formula, space group, method, result
Ta2N (tantalum heminitride), P-31m, DFT-r2SCAN, intraband plasma energy at the r2SCAN level 4.02 eV; electrical resistivity of a square nanowire 8 nm wide at 300 K (r2SCAN) 27.8 μΩ-cm; Ziman resistivity ρe-ph at T = 77 K (r²SCAN) 4.88 μΩ-cm; r2SCAN phonon-limited TCR at 300 K 0.369 % per K; Drude mean free time of electrons at 300 K from the r2SCAN functional 10.3 fs; maximum-to-minimum directional resistivity ratio 2.18
P1 Se3 Y4, I4/mmm, DFT-r2SCAN, intraband plasma energy at the r2SCAN level 5.01 eV; electrical resistivity of a square nanowire 8 nm wide at 300 K (r2SCAN) 28.3 μΩ-cm; Ziman resistivity ρe-ph at T = 77 K (r²SCAN) 3.89 μΩ-cm; r2SCAN phonon-limited TCR at 300 K 0.36 % per K; Drude mean free time of electrons at 300 K from the r2SCAN functional 8.5 fs; r2SCAN electrical resistivity anisotropy ratio (max/min) 2.36
As1 Ge1 Te2 Zr2, P-4m2, DFT-r2SCAN, intraband plasma energy at the r2SCAN level 3.76 eV; electrical resistivity of a square nanowire 8 nm wide at 300 K (r2SCAN) 28.3 μΩ-cm; Ziman resistivity ρe-ph at T = 77 K (r²SCAN) 2.78 μΩ-cm; r2SCAN phonon-limited TCR at 300 K 0.368 % per K; Drude mean free time of electrons at 300 K from the r2SCAN functional 17.5 fs; r2SCAN electrical resistivity anisotropy ratio (max/min) 25.49